First-principles data

MACE-MPA-0 (machine-learned potential) run on orthorhombic BaMg5Hg2 (No. 71) (remark: without LO-TO splitting) finished: highest zone-center phonon frequency = 239 cm-1
r2SCAN+U shifted to the HSE06 gap run on cubic Sr2CoTiO6 (No. 225) finished: refractive index at long wavelengths = 2.59, electronic permittivity = 6.73, refractive index at 589 nm = 3.02, onset of direct absorption at 1 per μm = 2.38 eV, theoretical onset above band gap = 0.46 eV, onset of direct absorption at 10 per μm = 2.56 eV
DFT-r2SCAN run on monoclinic RhIr3Si4 (No. 6) finished: shear modulus = 110 GPa, Young's modulus = 286 GPa, Poisson ratio = 0.29, density = 11.8 g/cm³, hydrostatic bulk modulus = 221 GPa, universal anisotropy index = 0.65
DFT-r2SCAN run on rhombohedral Fe3InSnS2 (No. 166) finished: interband ε2 (0.5 eV) = 32, interband ε2 (0.75 eV) = 34, interband ε2 (1 eV) = 34, interband ε2 (1.25 eV) = 22, interband ε2 (1.5 eV) = 15, interband ε2 (2 eV) = 11